Calculated properties

With PBEsol+DMFT, we obtain for Bi2FeO6Sr (space group R3, rhombohedral) (ε_[0001] = +3%, uniaxial) a long-time d-shell moment in the paramagnet (maximum over sites) of 4.711 μB and a maximum instantaneous local moment of a d shell of 4.740 μB.
With PBEsol+DMFT, we obtain for Fe_Co (next to 9 Co and 3 Cu) in Ag5Co4Cu3 (space group P3m1, trigonal) (doped with 25% iron) a long-time d-shell moment in the paramagnet (maximum over sites) of 2.224 μB and a maximum instantaneous local moment of a d shell of 2.594 μB.
With PBEsol+DMFT, we obtain for Rh2W (space group Cmcm, orthorhombic) a long-time d-shell moment in the paramagnet (maximum over sites) of 0.074 μB, a maximum instantaneous local moment of a d shell of 1.272 μB and a m*/m_band of 1.094.
With PBEsol+DMFT, we obtain for Hf_Ti in 1T-titanium diselenide (doped with 25% hafnium) a long-time d-shell moment in the paramagnet (maximum over sites) of 0.055 μB and a maximum instantaneous local moment of a d shell of 1.461 μB.
Calculations on CrO3W (space group R-3c, rhombohedral) with PBEsol+DMFT yield a long-time d-shell moment in the paramagnet (maximum over sites) of 4.775 μB and a maximum instantaneous local moment of a d shell of 4.800 μB.
With PBEsol+DMFT, we obtain for V2FeRu (space group Pmma) (2 + 2 superlattice) a long-time d-shell moment in the paramagnet (maximum over sites) of 0.946 μB, a maximum instantaneous local moment of a d shell of 1.908 μB and a m*/m_band of 1.908.
With PBEsol+DMFT, we obtain for MnIr3 (space group P4/mmm) (+1.5% biaxial strain in the (110) plane) (remark: not the ground state) a long-time d-shell moment in the paramagnet (maximum over sites) of 1.865 μB, a maximum instantaneous local moment of a d shell of 2.685 μB and a m*/m_band of 2.620.
With PBEsol+DMFT, we obtain for NbPtSTe3 (space group P3m1, trigonal) a long-time d-shell moment in the paramagnet (maximum over sites) of 0.421 μB, a maximum instantaneous local moment of a d shell of 1.780 μB and a m*/m_band of 1.236.
With PBEsol+DMFT, we obtain for Zr_Sc in Al8NiSc2 (space group P4/mmm, tetragonal) (1-in-8 replacement) a long-time d-shell moment in the paramagnet (maximum over sites) of 0.023 μB and a maximum instantaneous local moment of a d shell of 0.946 μB.
Calculations on a (10-10)-oriented Al3Mg3RhSi2 surface (space group P-62m, hexagonal) (5.8 Å slab) with PBEsol+DMFT yield a long-time d-shell moment in the paramagnet (maximum over sites) of 0.024 μB, a maximum instantaneous local moment of a d shell of 1.042 μB and a m*/m_band of 1.006.
Calculations on AsCoTi (space group Pnma, orthorhombic) with PBEsol+DMFT yield a long-time d-shell moment in the paramagnet (maximum over sites) of 0.069 μB, a maximum instantaneous local moment of a d shell of 1.625 μB and a m*/m_band of 1.303.
Calculations on CoMg2O3 (space group P-3m1, trigonal) with PBEsol+DMFT yield a long-time d-shell moment in the paramagnet (maximum over sites) of 2.880 μB and a maximum instantaneous local moment of a d shell of 2.900 μB.